Na2Bi5AuO11 in P4/mbm by DFT-r2SCAN -> energy above the ground-state hull 67 meV atom⁻¹, cohesive energy of the solid 3.68 eV per atom, density ρ 8.32 g/cc, formation enthalpy with spin-orbit coupling -1.025 eV per atom
K2Li(NH2)3 in P42/m by DFT-r2SCAN -> energy above the ground-state hull 2 meV atom⁻¹, cohesive energy of the solid 3.12 eV per atom, density ρ 1.62 g/cc
C13H9BrF5N in Pc by r2SCAN+rVV10 -> energy above the ground-state hull 313 meV atom⁻¹, cohesive energy of the solid 4.94 eV per atom, density ρ 1.80 g/cc
PrWN3 in R3c by DFT-r2SCAN (remark: 4f levels left out) -> energy above the ground-state hull 0.0 meV atom⁻¹, density ρ 9.50 g/cc, formation enthalpy with spin-orbit coupling -1.115 eV per atom
Na2Gd2MgSi4O12F2 in P21/c by DFT-r2SCAN -> energy above the ground-state hull 0.0 meV atom⁻¹, cohesive energy of the solid 6.14 eV per atom, density ρ 4.34 g/cc
half-Heusler YPdSb in F-43m by DFT-r2SCAN -> energy above the ground-state hull 0.0 meV atom⁻¹, cohesive energy of the solid 4.83 eV per atom, density ρ 7.41 g/cc, formation enthalpy with spin-orbit coupling -1.241 eV per atom
RbAuP in Cmce by r2SCAN+rVV10 -> energy above the ground-state hull 0.0 meV atom⁻¹, cohesive energy of the solid 3.27 eV per atom, density ρ 6.29 g/cc, formation enthalpy with spin-orbit coupling -0.535 eV per atom
C16H11Cl2NO4 in P-1 by r2SCAN+rVV10 -> energy above the ground-state hull 311 meV atom⁻¹, cohesive energy of the solid 5.15 eV per atom, density ρ 1.64 g/cc
TaNb3V4O20 in Pm by DFT-r2SCAN -> energy above the ground-state hull 0.0 meV atom⁻¹, cohesive energy of the solid 6.42 eV per atom, density ρ 3.54 g/cc, formation enthalpy with spin-orbit coupling -2.746 eV per atom
Na3Sc3CrO8 in R-3m by r2SCAN+U -> energy above the ground-state hull 66 meV atom⁻¹, density ρ 3.55 g/cc
LiSr2Al(CN2)4 in C2/c by DFT-r2SCAN -> energy above the ground-state hull 7 meV atom⁻¹, cohesive energy of the solid 5.66 eV per atom, density ρ 2.70 g/cc
Rb2Cu2HfTe4 in C222 by r2SCAN+rVV10 -> energy above the ground-state hull 0.0 meV atom⁻¹, cohesive energy of the solid 3.81 eV per atom, density ρ 5.87 g/cc, formation enthalpy with spin-orbit coupling -0.845 eV per atom
Ga4Sb3As in P-43m by r2SCAN+rVV10 -> energy above the ground-state hull 24 meV atom⁻¹, cohesive energy of the solid 3.19 eV per atom, density ρ 5.55 g/cc, formation enthalpy with spin-orbit coupling -0.241 eV per atom
Cu2FeBr4 in I-42m by r2SCAN+U+rVV10 -> energy above the ground-state hull 90 meV atom⁻¹, density ρ 4.78 g/cc
NH4TlCl4 in I41/a by r2SCAN+rVV10 -> energy above the ground-state hull 0.0 meV atom⁻¹, cohesive energy of the solid 2.98 eV per atom, density ρ 3.27 g/cc, formation enthalpy with spin-orbit coupling -0.798 eV per atom
LiUBr2Cl4 in C2 by r2SCAN+rVV10 -> energy above the ground-state hull 12 meV atom⁻¹, cohesive energy of the solid 3.84 eV per atom, density ρ 4.10 g/cc, formation enthalpy with spin-orbit coupling -1.872 eV per atom
MgTe2 in Pnnm by r2SCAN+rVV10 -> energy above the ground-state hull 45 meV atom⁻¹, cohesive energy of the solid 2.94 eV per atom, density ρ 5.15 g/cc, formation enthalpy with spin-orbit coupling -0.663 eV per atom
AgPdP2O7 in C2 by DFT-r2SCAN -> energy above the ground-state hull 40 meV atom⁻¹, cohesive energy of the solid 4.64 eV per atom, density ρ 4.86 g/cc
Ni(VO)2(PO4)2 in P21/c by r2SCAN+U -> energy above the ground-state hull 0.0 meV atom⁻¹, density ρ 3.77 g/cc
C5H9ErN2O8 in C2221 by r2SCAN+rVV10 (remark: 4f levels left out) -> energy above the ground-state hull 123 meV atom⁻¹, density ρ 2.61 g/cc
RaSrMgSb2 in Cmc21 by r2SCAN+rVV10 -> energy above the ground-state hull 0.0 meV atom⁻¹, cohesive energy of the solid 3.33 eV per atom, density ρ 5.30 g/cc, formation enthalpy with spin-orbit coupling -1.125 eV per atom
CsMnCrF6 in P312 by r2SCAN+U -> energy above the ground-state hull 38 meV atom⁻¹, density ρ 3.52 g/cc [experiment: CsMnCrF6 (cubic, Fd-3m): density = 4.08 g/cm³ (pycnometry)]
KLuBeSe3 in Cmcm by r2SCAN+rVV10 -> energy above the ground-state hull 39 meV atom⁻¹, cohesive energy of the solid 4.52 eV per atom, density ρ 5.13 g/cc
CsLi3At4 in Pm by r2SCAN+rVV10 -> energy above the ground-state hull 12 meV atom⁻¹, density ρ 5.27 g/cc, formation enthalpy with spin-orbit coupling -1.134 eV per atom